{"formula": "Tl2LiCsCl6", "sg": "F-43m, cubic", "xc": "rev-vdW-DF2", "density [g/cc]": 4.65, "E_compound − E_competing phases [meV/atom]": 14}
{"formula": "Au2Ba", "sg": "P6/mmm, hexagonal", "xc": "PBE", "density [g/cc]": 10.10, "E_coh [eV atom⁻¹]": 3.42, "total density of states (TDOS) at E_F [per eV per atom]": 0.30}
{"formula": "U3BC3", "sg": "Cmcm, orthorhombic", "xc": "r2SCAN", "density [g/cc]": 12.70, "E_coh [eV atom⁻¹]": 6.84, "total density of states (TDOS) at E_F [per eV per atom]": 0.77}
{"formula": "Cs2SiP2", "sg": "Ibam", "xc": "r2SCAN+rVV10", "density [g/cc]": 3.66, "E_compound − E_competing phases [meV/atom]": -109, "E_coh [eV atom⁻¹]": 3.34}
{"formula": "Al3ScB8", "sg": "P6/mmm, hexagonal", "xc": "r2SCAN", "density [g/cc]": 3.34, "E_compound − E_competing phases [meV/atom]": 27, "E_coh [eV atom⁻¹]": 5.63, "total density of states (TDOS) at E_F [per eV per atom]": 0.15}
{"formula": "NiAs-type BiNi", "sg": "P6_3/mmc, hexagonal", "xc": "r2SCAN", "density [g/cc]": 11.56, "E_compound − E_competing phases [meV/atom]": 24, "E_coh [eV atom⁻¹]": 3.44, "total density of states (TDOS) at E_F [per eV per atom]": 0.63}
{"formula": "SnZnCa", "sg": "P6_3mc, hexagonal", "xc": "r2SCAN", "density [g/cc]": 5.26, "E_compound − E_competing phases [meV/atom]": -59, "total density of states (TDOS) at E_F [per eV per atom]": 0.08}
{"formula": "Eu2KF7", "sg": "Cmmm, orthorhombic", "xc": "r2SCAN", "density [g/cc]": 4.35}
{"formula": "AlRhSc", "sg": "P-62m, hexagonal", "xc": "r2SCAN", "density [g/cc]": 5.71, "E_compound − E_competing phases [meV/atom]": 70, "E_coh [eV atom⁻¹]": 5.29, "total density of states (TDOS) at E_F [per eV per atom]": 0.60}
{"formula": "NaFeTeO5H2", "sg": "Ima2, orthorhombic", "xc": "r2SCAN+U", "density [g/cc]": 3.89}
{"formula": "Pb2ThKrO4", "sg": "P4/mmm", "xc": "r2SCAN+rVV10", "density [g/cc]": 7.64, "E_coh [eV atom⁻¹]": 5.20}
{"formula": "KRbI", "sg": "R3m, rhombohedral", "xc": "vdW-DF-cx", "density [g/cc]": 2.32, "total density of states (TDOS) at E_F [per eV per atom]": 0.342}
{"formula": "Ag2GeTe2", "sg": "P-3m1, trigonal", "xc": "PBE", "density [g/cc]": 6.99, "E_compound − E_competing phases [meV/atom]": 21, "E_coh [eV atom⁻¹]": 2.77}
{"formula": "NbInS2", "sg": "P-6m2, hexagonal", "xc": "r2SCAN+rVV10", "density [g/cc]": 5.53, "E_compound − E_competing phases [meV/atom]": -29, "E_coh [eV atom⁻¹]": 4.95, "total density of states (TDOS) at E_F [per eV per atom]": 0.35}
{"formula": "HfHg2Cl6", "sg": "P-1, triclinic", "xc": "rev-vdW-DF2", "density [g/cc]": 5.41}
{"formula": "Cr2CuKS4", "sg": "C2, monoclinic", "xc": "r2SCAN", "density [g/cc]": 3.87, "E_compound − E_competing phases [meV/atom]": 49, "E_coh [eV atom⁻¹]": 3.93}
{"formula": "Mo2LiF7", "sg": "C2/m, monoclinic", "xc": "r2SCAN+U", "density [g/cc]": 4.13, "E_compound − E_competing phases [meV/atom]": 67}
{"formula": "HgMo6S8", "sg": "R-3", "xc": "r2SCAN", "density [g/cc]": 6.11, "E_compound − E_competing phases [meV/atom]": 37, "E_coh [eV atom⁻¹]": 4.60, "total density of states (TDOS) at E_F [per eV per atom]": 0.55}
{"formula": "PbK2Cl6", "sg": "P2_1/c, monoclinic", "xc": "r2SCAN+rVV10", "density [g/cc]": 3.27, "E_compound − E_competing phases [meV/atom]": -40, "E_coh [eV atom⁻¹]": 3.02}
{"formula": "Gd2KCl4F3", "sg": "Cmmm, orthorhombic", "xc": "r2SCAN", "density [g/cc]": 3.81, "E_compound − E_competing phases [meV/atom]": 55, "E_coh [eV atom⁻¹]": 4.90}
{"formula": "Ni2P2O7", "sg": "C2/m, monoclinic", "measured": "density 4.1698 g/cm³ (β, single crystal, 853 K, X-ray density, high-temperature Weissenberg X-ray)", "xc": "r2SCAN+U", "density [g/cc]": 4.18}
{"formula": "Hf2Np2Ba3O13", "sg": "I4/mmm, tetragonal", "xc": "r2SCAN", "density [g/cc]": 8.22, "E_compound − E_competing phases [meV/atom]": 122, "E_coh [eV atom⁻¹]": 6.56}
{"formula": "V2LiO5", "sg": "Cmc2_1, orthorhombic", "xc": "r2SCAN+U", "density [g/cc]": 3.13, "E_compound − E_competing phases [meV/atom]": 50}
{"formula": "LiIO4", "sg": "I-4, tetragonal", "case": "nonmagnetic calculation", "xc": "r2SCAN", "density [g/cc]": 2.87, "E_coh [eV atom⁻¹]": 3.02}
{"formula": "VBiBaO6", "sg": "P3, trigonal", "xc": "r2SCAN+U", "density [g/cc]": 5.81, "E_compound − E_competing phases [meV/atom]": 150}
{"formula": "PdN2H4", "sg": "Immm, orthorhombic", "xc": "optB86b-vdW", "density [g/cc]": 3.80, "E_compound − E_competing phases [meV/atom]": 107}
{"formula": "Ba2CdZnO2S2", "sg": "I-4m2", "xc": "r2SCAN", "density [g/cc]": 5.50, "E_coh [eV atom⁻¹]": 4.18}
{"formula": "Sn2Pd2Sr", "sg": "P4/nmm, tetragonal", "xc": "r2SCAN", "density [g/cc]": 7.68, "E_coh [eV atom⁻¹]": 4.05, "total density of states (TDOS) at E_F [per eV per atom]": 0.464}
{"formula": "FeMnY2O6", "sg": "P31m, trigonal", "xc": "r2SCAN+U", "density [g/cc]": 5.12, "E_compound − E_competing phases [meV/atom]": 13}
{"formula": "RhThGe", "sg": "P-6m2, hexagonal", "xc": "r2SCAN", "density [g/cc]": 10.72, "E_coh [eV atom⁻¹]": 6.05, "total density of states (TDOS) at E_F [per eV per atom]": 0.716}
{"formula": "Rb2Se", "sg": "Pnma", "measured": "Rb2Se (Fm-3m): density 3.22 g/cm³, cohesive energy 2.78 eV per atom (heats of formation)", "xc": "r2SCAN", "density [g/cc]": 3.54, "E_compound − E_competing phases [meV/atom]": 11, "E_coh [eV atom⁻¹]": 2.59}
{"formula": "fluorite-type PtSn2", "sg": "Fm-3m", "xc": "r2SCAN", "density [g/cc]": 10.56, "E_compound − E_competing phases [meV/atom]": -12, "E_coh [eV atom⁻¹]": 4.51, "total density of states (TDOS) at E_F [per eV per atom]": 0.30}